Computed values

Q: What does PET-OMat-S (machine-learned potential) give for FeSn2 [P4/mmm]?
A: The volume of the conventional unit cell is 61.25 Å³, the number of atoms in the cell is 3 and the volume per atom is 20.42 Å³.